DFT results

## Au1 Pt5 V4 (space group P4/mmm, tetragonal)
PBEsol+DMFT results
coefficient of the T-linear term in the electronic heat capacity: 22.66 mJ/(mol K²)

## Al4 Cd1 Pd1 Y2 (space group Amm2, orthorhombic)
PBEsol+DMFT results
coefficient of the T-linear term in the electronic heat capacity: 8.216 mJ/(mol K²)

## Pd1 Se2 (space group P63/mmc, hexagonal)
PBEsol+DMFT results
coefficient of the T-linear term in the electronic heat capacity: 3.753 mJ/(mol K²)

## N2 Ru1 Sr2 (space group I4/mmm, tetragonal)
PBEsol+DMFT results
coefficient of the T-linear term in the electronic heat capacity: 1.955 mJ/(mol K²)

## Co1 Fe3 Si4 (space group R3, rhombohedral), +3.6% equibiaxial strain in (0001)
PBEsol+DMFT results
coefficient of the T-linear term in the electronic heat capacity: 46.376 mJ/(mol K²)

## NbW, (111) film, about 7 Å thick, with Ta for the outermost Nb
PBEsol+DMFT results
coefficient of the T-linear term in the electronic heat capacity: 6.680 mJ/(mol K²)

## Ag1 Hf2 V3 (space group R-3m, rhombohedral)
PBEsol+DMFT results
coefficient of the T-linear term in the electronic heat capacity: 20.286 mJ/(mol K²)

## B2 TiRu (space group Pm-3m)
PBEsol+DMFT results
coefficient of the T-linear term in the electronic heat capacity: 1.314 mJ/(mol K²)